HSE06+D3 run on Hg₂CdTe₂Se in No. 36 finished: cell volume (24 atoms) = 757.0 Å³
DFT-PBEsol run on Fe₂CoPd in No. 47 finished: unit-cell volume = 48.25 Å³, number of atoms in the cell = 4, volume per atom = 12.06 Å³